Simulation summary

Q: What does r2SCAN+rVV10 give for a-Ge25As10Se65 (remark: a learned potential made the glass; its conductivities tend to be high)?
A: The Cahill-Pohl minimum thermal conductivity at 300 K is 0.24 W/(m K), the Cahill-Pohl minimum thermal conductivity at high temperature is 0.25 W/(m K), the longitudinal speed of sound is 2.08 km/s and the transverse speed of sound is 1.14 km/s.

Task: estimate the HSE06 with spin–orbit coupling result for electron carriers in inverse perovskite Ba3GeO (#62).
Answer: highest power factor over relaxation time (300 K) 4.5 ×10¹⁰ W/(m K² s), highest power factor over relaxation time (600 K) 15 ×10¹⁰ W/(m K² s) and highest power factor over relaxation time (900 K) 26 ×10¹⁰ W/(m K² s)

Task: estimate the r2SCAN+rVV10 with HSE06 band edges result for Bi_i in LaMg3Bi3 (#148) (in the growth limit that most favours this defect) (remark: further charges may be stable).
Answer: formation energy with Fermi level in mid gap 1.81 eV

Q: What does r2SCAN give for RbSbO2 (C2/c)?
A: The nearest neighbours (Sb–O) is 1.97 Å and the nearest neighbours (Rb–O) is 2.82 Å.

Task: estimate the r2SCAN shifted to the HSE06 gap result for Rb2SrNpO4 (#10).
Answer: refractive index at long wavelengths 1.84, electronic permittivity 3.39, refractive index at 589 nm 1.89, birefringence at long wavelengths 0.106, birefringence at 589 nm 0.139 and Abbe number 22

Task: estimate the r2SCAN with spin–orbit coupling result for electron carriers in Cs3Bi2Br9 perovskite.
Answer: Seebeck coefficient at 600 K (doping 1e+18 per cm³) -563 μV/K, Seebeck coefficient at 600 K (doping 1e+19 per cm³) -366 μV/K, Seebeck coefficient at 600 K (doping 1e+20 per cm³) -183 μV/K and Seebeck coefficient at 600 K (doping 1e+21 per cm³) -40 μV/K

Q: What does PBEsol give for Cu8Ga (#139)?
A: The lowest optical phonon at the zone centre (negative if imaginary) is 141.0 cm⁻¹.

Task: estimate the MACE-MPA-0 (machine-learned potential) result for the (10-10) surface of Sr2Mg6Zn3 (P-62m) (14.7 Å film).
Answer: surface energy 0.5 J/m²